DFT results

DFT-HSE06 gives Se substituting for Ge at the NiGe(001)/Ge(001) interface (1.03 × 10¹⁴ atoms per square centimeter) (remark: a nearly equal site gives another shift; the contact is strongly strained; an idealized interface; the same calculation in r2SCAN failed its lab check) a relative energy E_rel on an interior Ge lattice site (main interface site taken as zero) of 2.20 eV, a solute energy relative to the main interface site (Ge site, third atomic layer on the Ge side) of 0.62 eV, an energy on the substitutional site in the first atomic layer of Ge relative to the main interface site of 0.00 eV, a ΔE vs. main interface site (Ge site, 3rd atomic layer of NiGe) of 0.25 eV and an energy change on moving the impurity from the main interface site to the Ge site in the bulk of NiGe of 1.19 eV.

DFT-r2SCAN predicts that LaIrP (I41md) has a CIELAB lightness L* of 74, an a* value of -3, a b* (CIELAB color) of 3 and a chroma C* of 4.